According to DFT (r2SCAN), scandium nickel aluminum germanide (Sc₃NiAl₃Ge₂) (P6̄2m) has a product of resistivity and electron mean free path along the least favourable axis of 31.1 ×10⁻¹⁶ Ω m².
According to DFT-PBEsol, CaMgAu₂Sn intermetallic (I4̄m2) has a lowest zone-center optical phonon frequency (negative if imaginary) of 51.14 cm⁻¹.